First-principles data

* In17RhSe27 [P1]: r2SCAN+rVV10 volume of the unit cell 1175 Å³, number of formula units Z 1
* CoBe2 [Cmcm]: DFT-r2SCAN unit cell volume (12 atoms) 99.12 Å³
* chalcopyrite CuInSe2 [I-42d]: PET-OMAD-S (machine-learned potential) conventional cell volume (Z = 4) 385.5 Å³
* Sr2Ir [Fm-3m, #225]: DFT (LDA) conventional cell volume 346.5 Å³, number of formula units Z 4
* cubic CsPbCl3 [Pm-3m, #221]: DFT-PBE volume of the conventional unit cell (5 atoms) 188.7 Å³
* LiAgAl2Sn2Se8 [Imm2, #44]: DFT-HSE06 volume of the unit cell (Z = 2) 659.1 Å³
* Na2BaCuV2O8 [C2/c, #15]: DFT-r2SCAN cell volume (Z = 4) 746.5 Å³
* Ra2Ba2Ta2O9 [P-3m1, #164]: DFT-HSE06 unit-cell volume 263.4 Å³, number of formula units Z 1
* KCaH3 [Pnma, #62]: DFT-r2SCAN cell volume 350.8 Å³, number of formula units Z 4
* BiTeCl [P63mc]: DFT-PBEsol volume of the unit cell (6 atoms) 196.6 Å³
* Cs3Li2Y5O10 [R3m, #160]: DFT-r2SCAN volume of the conventional unit cell (hexagonal axes) 985.2 Å³, number of formula units Z 3
* Cd3Hg2ZnSe6 [P3m1, #156]: DFT-r2SCAN unit cell volume 336.8 Å³, number of atoms in the cell 12, volume per atom 28.07 Å³
* Y2BiAs [P4/mmm, #123]: PET-OMAD-S (machine-learned potential) unit cell volume (4 atoms) 108.5 Å³
* Pt2Pd3Cu [P4/mmm, #123]: DFT-r2SCAN cell volume V (6 atoms) 86.75 Å³
* Ag8Sn2Sb [C2/m]: DFT-r2SCAN unit-cell volume (Z = 2) 452.6 Å³
* LaCoSi2 [R-3m, #166]: DFT-r2SCAN volume of the unit cell (hexagonal axes, Z = 3) 215.3 Å³, volume per atom 17.94 Å³
* LaTaO4 [Cmmm]: WC unit cell volume 175.8 Å³, number of atoms in the cell 12
* Sc2PtAu [P4/mmm]: DFT-PBEsol unit cell volume 72.44 Å³, number of atoms in the cell 4, volume per atom 18.11 Å³
* Li2RhGa [F-43m, #216]: optB88-vdW volume of the unit cell 217.6 Å³, number of formula units Z 4
* MgY4ScRh2 [R-3m, #166]: SevenNet-l3i5 (machine-learned potential) unit cell volume (hexagonal axes) 562.7 Å³, number of atoms in the cell 24
* Ni6NAsBi2 [Fm-3m, #225]: MACE-MPA-0 (machine-learned potential) unit cell volume 598.2 Å³, number of formula units Z 4, volume per atom 14.96 Å³
* TaC [P63/mmc, #194]: DFT-r2SCAN conventional cell volume 44.36 Å³, number of formula units Z 2, volume per atom 11.09 Å³
* Lu(SeO3)F [P21/c]: DFT-r2SCAN volume of the conventional unit cell 311.0 Å³, number of formula units Z 4, volume per atom 12.96 Å³
* WTi3C4 [R-3m, #166]: GFN1-xTB (tight binding) unit cell volume (hexagonal axes) 229.5 Å³, number of atoms in the cell 24
* Sr2Sb2O7 [Imma]: DFT-r2SCAN conventional cell volume 600.2 Å³, number of formula units Z 4, volume per atom 13.64 Å³
* HgZnSSe [P63mc]: DFT-PBEsol cell volume V 191.2 Å³, number of atoms in the cell 8
* SnGe2C2Si7 [Cm, #8]: PET-OMat-S (machine-learned potential) conventional cell volume 429.0 Å³, number of formula units Z 2
* GaAl3SbAs3 [P3m1, #156]: PET-OMAD-S (machine-learned potential) volume of the conventional unit cell 194.7 Å³, number of formula units Z 1
* SnPbSi6C4Ge4 [Pm, #6]: DFT-PBE cell volume 276.0 Å³, number of atoms in the cell 16
* Ag: PET-MAD-S 1.6 (machine-learned potential) volume of the conventional unit cell (4 atoms) 69.85 Å³, volume per atom 17.46 Å³
* NiAlH6 [R-3, #148]: BEEF-vdW (remark: doubtful: it relaxed to a cell whose proportions differ from the given one's by over 8%) unit cell volume (hexagonal axes, Z = 3) 210.9 Å³
* Cs2SnF6 [Fm-3m, #225]: DFT-r2SCAN conventional cell volume (36 atoms) 770.8 Å³